crystal & symmetry & system & functional & remark & result \\
\hline
Bi₂Ge₃S₆ & R3m, rhombohedral & - & r²SCAN+rVV10 & - & bulk modulus 31 GPa \\
Zn₅Fe₅GaGeS₁₆ & P1, triclinic & - & DFT-r2SCAN & - & bulk modulus 39 GPa \\
copper zinc tin oxide (Cu₂ZnSnO₄) & I-42m, tetragonal & - & r²SCAN+rVV10 & - & net magnetic moment 0.00 μB/atom \\
ferrosoferric oxide (Fe₃O₄) & Imma, orthorhombic & (011) surface, terminated by a half layer of Fe over Fe and 4 O & DFT-r2SCAN & - & surface energy 1.37 J/m2 \\
AgTe₃I & Pmna, orthorhombic & - & r²SCAN+rVV10 & - & electrons per atom (filled shells, I 5p) 5.5; band centre from the valence band top (filled shells, I 5p) -2.23 eV \\
amorphous Sb₀.₄₂Te₀.₃₅Ge₀.₂₃ & - & - & r²SCAN+rVV10 & a learned potential made the glass & harmonic heat capacity (500 K) 0.219 J/(g K); harmonic heat capacity (600 K) 0.220 J/(g K) \\
Ca₄GeTe₅ & I4/mmm, tetragonal & - & DD-RSH-CAM & - & calculated smallest direct gap 1.469 eV \\
Mo3CrGa2C2 & P3m1 & - & DFT-r2SCAN & - & mean interband ε2 from 800 to 2500 nm 33 \\